Computed values

Calculations on Ge4SnC3 [P3m1] with GFN1-xTB (tight binding) yield a volume of the conventional unit cell of 127.9 Å³, a number of formula units Z of 1 and a volume per atom of 15.99 Å³.
With LAK, we obtain for tetragonal CrReO6 [P4/mmm] a volume of the conventional unit cell of 102.0 Å³ and a number of atoms in the cell of 8.
With rev-vdW-DF2, we obtain for tetragonal HgF [I4/mmm] a volume of the conventional unit cell (8 atoms) of 151.0 Å³.
Calculations on hexagonal AgCu2Sn [P-6m2] with PBE yield a volume of the conventional unit cell of 73.85 Å³ and a number of atoms in the cell of 4.
Calculations on Al [Fm-3m] with LDA yield a volume of the conventional unit cell of 63.16 Å³, a number of atoms in the cell of 4 and a volume per atom of 15.79 Å³.
With PBEsol, we obtain for monoclinic AlVO4 [C2/m] a volume of the conventional unit cell of 254.8 Å³ and a number of formula units Z of 4.
Calculations on orthorhombic Pb3ZrHf2O9 [Pmm2] with r2SCAN yield a volume of the conventional unit cell of 216.1 Å³ and a number of atoms in the cell of 15.
With optB88-vdW, we obtain for Bi2TeSe [P3m1] a volume of the conventional unit cell (12 atoms) of 410.9 Å³.